When FeMn₂O₁₂P₃ (space group C2/c, no. 15) is calculated with r²SCAN+U, the other spins edge below the valence band top is 0.98 eV and the other spins edge above the conduction band bottom is 2.45 eV.
We ran DFT (r2SCAN) on europium bismuth tungsten oxide (EuBiW₂O₉) (space group Pnma, no. 62) and found that its other spins edge below the valence band top is 0.01 eV and its other spins edge above the conduction band bottom is 3.02 eV.
We ran r²SCAN+U+rVV10 on magnesium manganese iodide (MgMnI₄) (space group R3̄m, no. 166) and found that its other spins edge below the valence band top is 0.43 eV and its other spins edge above the conduction band bottom is 0.40 eV.
We ran r²SCAN+U+rVV10 on CoH2Br2 (space group C2/m) and found that its other spins edge below the valence band top is 0.51 eV and its other spins edge above the conduction band bottom is 2.19 eV.
We ran r²SCAN+U on BaFeO₈Se₂ (space group P1̄, no. 2) and found that its other spins edge below the valence band top is 1.36 eV and its other spins edge above the conduction band bottom is 0.14 eV.
When C8H18Cu3N12O6S2 (space group P-1) is calculated with r²SCAN+rVV10, the other spins edge below the valence band top is 0.17 eV and the other spins edge above the conduction band bottom is 2.61 eV.
When Pb3MnCl8 (space group C222) is calculated with r²SCAN+U+rVV10, the other spins edge below the valence band top is 0.09 eV and the other spins edge above the conduction band bottom is 0.00 eV.
We ran r²SCAN+U on ZnNiSnO(PO4)2 (space group Pnma) and found that its other spins edge below the valence band top is 0.56 eV and its other spins edge above the conduction band bottom is 0.02 eV.
We ran r²SCAN+rVV10 on Na2Ce2USe6 (space group C2/m) and found that its other spins edge below the valence band top is 0.02 eV and its other spins edge above the conduction band bottom is 0.75 eV.
When strontium iridium fluoride (SrIrF₆) (space group Fm3̄m, no. 225) is calculated with DFT (r2SCAN), the other spins edge below the valence band top is 0.26 eV and the other spins edge above the conduction band bottom is 2.67 eV.
When copper manganese oxide (CuMn₅O₁₂) (space group C2/m, no. 12) is calculated with r²SCAN+U+rVV10, the other spins edge below the valence band top is 0.05 eV and the other spins edge above the conduction band bottom is 0.48 eV.
When protactinium plutonium oxide (PaPuO₄) (space group I4₁/amd, no. 141) is calculated with r²SCAN+U, the other spins edge below the valence band top is 2.82 eV and the other spins edge above the conduction band bottom is 0.08 eV.